Calculated properties

Compound; Symmetry; Theory; Result
cubic YMgPtAu; F-43m; r2SCAN meta-GGA; "shear modulus 16.2 GPa; Young's modulus 46.2 GPa; Poisson ratio 0.43; mass density 10.7 g/cc; bulk modulus −V(∂P/∂V) 104 GPa; universal anisotropy index A^U 0.78"
monoclinic Ti8S3; C2/m; r2SCAN meta-GGA; "d ln M/d ln V 4.87; bulk modulus −V(∂P/∂V) 145 GPa"